First-principles data

Compound, Symmetry, Functional, Result
Ga3AlO4, C2, DFT-PBEsol, volume of the conventional unit cell 212.2 Å³; number of formula units Z 2
InTaSe2, P63/mmc, r2SCAN+rVV10, volume of the conventional unit cell (8 atoms) 187.4 Å³; volume per atom 23.43 Å³